Computed values

BaAgAuSb₂ [I-4m2]
functional: r²SCAN+rVV10
hull distance: 63 meV atom⁻¹
cohesive energy: 3.53 eV atom⁻¹
DOS at E_F: 0.25 per eV per atom
band value of the electronic specific heat coefficient: 2.90 mJ/(mol K²)
mass per unit volume: 8.45 g cm⁻³
formation energy with SOC: -0.572 eV atom⁻¹

Ag4Cu2F9 [C2/c]
functional: r²SCAN+U
hull distance: 57 meV atom⁻¹
DOS at E_F: 0.34 per eV per atom
band value of the electronic specific heat coefficient: 12.0 mJ/(mol K²)
mass per unit volume: 5.72 g cm⁻³